Rb₃Tl₂I₅ [C2/m], Tlᵢ; r2SCAN+rVV10 with HSE06 band edges; transition level above valence band (+1/0): 2.52 eV; transition level below conduction band (+1/0): 1.28 eV; transition level above valence band (0/-1): 3.17 eV
Ba2NH [R-3m], Fe on Ba's site; r2SCAN with HSE06 band edges (remark: further charges may be stable); transition level above valence band (+3/+1): 1.17 eV; transition level below conduction band (+3/+1): 0.81 eV